Calculated properties

1. LaZr3 [Cmmm]: hybrid DFT (HSE06) cell volume (Z = 2) 204.9 Å³
2. SrYMgIn [F4̄3m]: DFT (r2SCAN) volume of the conventional unit cell (Z = 4) 480.6 Å³